At the r²SCAN level, rhombohedral Na₃PtRh₃O₈ (R-3m) shows an average Bader volume per Na atom of 7.8 Å³, an average Bader volume per Pt atom of 12.9 Å³, an average Bader volume per Rh atom of 12.6 Å³ and an average Bader volume per O atom of 12.3 Å³.
At the PET-OMAD-S+D3(BJ) (machine-learned potential) level, rhombohedral WS₂ (uniaxial strain ε = -2.4% along [1-100]) shows a lowest zone-center optical phonon frequency (negative if imaginary) of 291.3 cm^-1.